First-principles data

tetragonal RuCaO2Se in No. 123 / DFT (LDA) (remark: doubtful) / total spin moment per formula unit 0.00 μB
VNi14As in P4/mmm / DFT-r2SCAN / total magnetic moment 5.97 μB per formula unit
rhombohedral Co3CuO4 in No. 166 / r²SCAN+U / net moment 0.00 μB/formula unit
triclinic Sc2MnS2Se2 in No. 1 / DFT (LDA) (remark: another spin order may be lower) / magnetic moment 5.00 μB/formula unit
cubic PdV6Sb in No. 200 / DFT-PBEsol (remark: doubtful: two programs disagree under PBEsol; other calculations of this phase find no net moment) / magnetic moment per formula unit 0.90 μB
orthorhombic IrTaB3 in No. 63 / DFT-r2SCAN / net magnetic moment per formula unit 0.00 μB
SrLu2ThO6 in Pmc21 / DFT-r2SCAN / magnetic moment per formula unit 0.00 μB
hexagonal Tc3Mg2Ge in No. 194 / DFT-PBEsol / magnetic moment 0.00 μB/formula unit
orthorhombic V4O9 in No. 62 / DFT-r2SCAN / net moment 2.00 μB/formula unit
tetragonal Zn4PS2Br in No. 121 / DFT-HSE06 / magnetic moment 0.00 μB per formula unit
tetragonal GdNaO2 in No. 141 / DFT-r2SCAN / magnetic moment 0.00 μB per formula unit
rhombohedral GdLiSe2 in No. 166 / DFT-r2SCAN / total spin moment per formula unit 0.00 μB
orthorhombic Fe2TiSi2 in No. 57 / DFT-r2SCAN / magnetic moment 0.00 μB/formula unit
orthorhombic MoSb2O6 in No. 42 / DFT-r2SCAN / net magnetic moment 0.00 μB per formula unit
IrB in P-6m2 / DFT-r2SCAN / magnetic moment 0.00 μB/formula unit
hexagonal CrScS3 in No. 182 / DFT-r2SCAN / total magnetic moment 0.00 μB/formula unit
trigonal CrCuTe2 in No. 164 / DFT-r2SCAN (remark: the magnetic order is undecided) / total magnetic moment 0.00 μB/formula unit
LiFeH4 in Cmmm / LAK (remark: another spin order may be lower) / total spin moment 1.92 μB/formula unit
hexagonal Ga2NiHf6 in No. 189 / r²SCAN+rVV10 / total magnetic moment 0.00 μB/formula unit
Mn3MoO6 in R-3 / HSEsol / net moment 15.0 μB/formula unit
orthorhombic SnSr2 in No. 62 / DFT-PBE / total magnetic moment 0.00 μB/formula unit
monoclinic AuPt7RhOs in No. 6 / DFT-r2SCAN / net magnetic moment 2.96 μB per formula unit
orthorhombic IrRuNb2O8 in No. 44 / LAK (remark: another spin order may be lower) / net magnetic moment 1.00 μB/formula unit
Al2CO in Pmc21 / DFT-HSE06 / net moment 0.00 μB/formula unit
monoclinic Fe2NiSe4 in No. 12 / N12 (remark: other calculations of this phase find no net moment) / net moment per formula unit 1.07 μB
LuZn8Co15S32 in R-3m / HSEsol / net magnetic moment per formula unit 0.00 μB
tetragonal FeLi2F4 in No. 123 / r²SCAN+U / total magnetic moment 0.00 μB per formula unit
hexagonal Zn3Rh2Ca in No. 191 / DFT-r2SCAN / net magnetic moment 0.00 μB per formula unit
CaPdF5 in Immm / DFT-r2SCAN / net magnetic moment 0.00 μB/formula unit
RuCo2Ni in Pmm2 / r²SCAN+rVV10 (remark: another spin order may be lower) / total spin moment 4.94 μB per formula unit
monoclinic Zr3HfMgY2Li2N8 in No. 8 / DFT-r2SCAN / magnetic moment 0.00 μB/formula unit
orthorhombic Pt2Ta in No. 63 / r²SCAN+rVV10 / total spin moment 0.00 μB/formula unit